Computed values

cubic cobaltous oxide (space group Fm3̄m, #225) by DFT-PBE (remark: the mean of the levels into which its lower symmetry splits it) -> TO phonon at Γ 339 cm⁻¹; vs experiment: zone-centre TO phonon 349 cm⁻¹ (infrared)
spinel zinc chromite by r²SCAN+D3 (remark: the highest polar mode's) -> TO phonon at Γ 616 cm⁻¹